With PET-OMAD-S (machine-learned potential), we obtain for BeHgZnTe3 [Cm] an average volume per atom of 28 Å³ per atom.
Calculations on MgCd2MoO6 [R3, no. 146] with r²SCAN with spin-orbit coupling yield a CBM Rashba splitting parameter calculated with r²SCAN of 0.07 eV Å, a single-axis share of the spin texture at the conduction band minimum in r²SCAN of 87 %, an overall single-axis fraction of the CBM spin texture (r2SCAN) of 36 % and a valley splitting at the valence band maximum (r2SCAN) of 0.000 meV.